Calculated properties

r2SCAN predicts that Li2SiS3 (space group Cmc21) has a unit cell volume (24 atoms) of 469.7 Å³. PET-OMAD-S (machine-learned potential) predicts that Pd₃Zn (space group P6₃/mmc, no. 194) has a unit-cell volume of 113.5 Å³ and a number of atoms in the cell of 8. HSE06 predicts that TiGeO₄ (space group I4̄, no. 82) has a cell volume V (12 atoms) of 255.7 Å³. MACE-MPA-0 (machine-learned potential) gives Sb₂SeO₆ (space group Ccce, no. 68) a cell volume of 492.2 Å³ and a number of formula units Z of 4. r2SCAN+rVV10 gives PtI2Cl2 (space group Cmmm) a volume of the conventional unit cell (10 atoms) of 277.9 Å³. PET-OMat-S (machine-learned potential) gives HfTiGe2Si2 (space group F222) a unit cell volume (24 atoms) of 388.4 Å³. r2SCAN+rVV10 predicts that Y₂Te₃ (space group C2/m, no. 12) has a conventional cell volume of 1398 Å³ and a number of formula units Z of 8. OFR2 predicts that ScAgGa₂ (space group P4/mmm, no. 123) has a cell volume of 68.42 Å³ and a number of atoms in the cell of 4. PET-OMat-S (machine-learned potential) predicts that MnZn₃ (space group Cmmm, no. 65) (remark: not the ground state) has a unit-cell volume of 111.6 Å³, a number of atoms in the cell of 8 and a volume per atom of 13.95 Å³. PBE gives MgCdZn2O4 (space group I4/mmm) a unit cell volume (16 atoms) of 176.7 Å³. r2SCAN+rVV10 gives Zn₂IBr₃ (space group Pmm2, no. 25) a cell volume of 179.6 Å³, a number of formula units Z of 1 and a volume per atom of 29.94 Å³. PBEsol predicts that CoAl₂ (space group Fm3̄m, no. 225) has a unit cell volume of 176.1 Å³ and a number of atoms in the cell of 12. r2SCAN+rVV10 gives Rb₄IrO₄ (space group C2/m, no. 12) a unit-cell volume of 374.0 Å³ and a number of formula units Z of 2. EAM (force field) predicts that TaNi (space group P4/nmm, no. 129) has a cell volume V (Z = 2) of 56.76 Å³. HSE06 predicts that V₂FePtNi₄Pd₄ (space group P1, no. 1) (remark: doubtful: the cell isn't fully relaxed) has a cell volume of 165.5 Å³, a number of atoms in the cell of 12 and a volume per atom of 13.79 Å³. LDA gives GaAl₃N₄ (space group Cm, no. 8) a unit cell volume of 167.3 Å³, a number of formula units Z of 2 and a volume per atom of 10.46 Å³. AM05 gives rock-salt ZnO (space group Fm-3m) a volume of the unit cell (Z = 4) of 77.56 Å³ and a volume per atom of 9.695 Å³. AM05 gives Ni3Au (space group P63/mmc) a unit cell volume (8 atoms) of 96.15 Å³. r2SCAN-L gives Cu₇Cd (space group Fm3̄m, no. 225) a volume of the unit cell (32 atoms) of 410.7 Å³ and a volume per atom of 12.83 Å³. PBE predicts that L10 NiFe (space group P4/mmm, no. 123) has a unit-cell volume of 22.59 Å³, a number of formula units Z of 1 and a volume per atom of 11.29 Å³. r2SCAN predicts that Na₂NCl (space group P6̄m2, no. 187) has a conventional cell volume (Z = 2) of 147.7 Å³ and a volume per atom of 18.47 Å³. r2SCAN+rVV10 gives InAlSe₂S (space group Cc, no. 9) a unit cell volume of 517.6 Å³, a number of atoms in the cell of 20 and a volume per atom of 25.88 Å³. PBE gives Mn₂As (space group P6̄2m, no. 189) a volume of the conventional unit cell (9 atoms) of 121.4 Å³. rev-vdW-DF2 gives HfPt₂Se₃Te₃ (space group P31m, no. 157) a unit cell volume (Z = 1) of 238.6 Å³.